Calculations on ordered CdTe0.5Se0.5 (P-4m2, no. 115) with bond-order (force field) yield a cell volume of 122.5 Å³ and a number of atoms in the cell of 4. With r2SCAN+U, we obtain for BaCoIO6 (C2/m, no. 12) a cell volume of 511.9 Å³ and a number of atoms in the cell of 36. With r²SCAN, we obtain for CuInMg2Se4 (I-42m, no. 121) a cell volume (16 atoms) of 406.9 Å³. With SevenNet-0 (machine-learned potential), we obtain for CGe5Si6 (Cm, no. 8) a cell volume of 467.2 Å³ and a number of formula units Z of 2. Calculations on C2Ge2TaZr3 (Cmm2, no. 35) with PBE yield a cell volume of 326.6 Å³ and a number of atoms in the cell of 16. With LDA, we obtain for Cs2N2SeZn3 (P6/mmm, no. 191) a cell volume (8 atoms) of 218.7 Å³. Calculations on C13H10CuN2O6 (P-1, no. 2) with r2SCAN+rVV10 yield a cell volume of 581.1 Å³ and a number of atoms in the cell of 64. With r2SCAN+rVV10, we obtain for CdIn2O6Si (P-6m2, no. 187) a cell volume of 125.1 Å³, a number of formula units Z of 1 and a volume per atom of 12.51 Å³.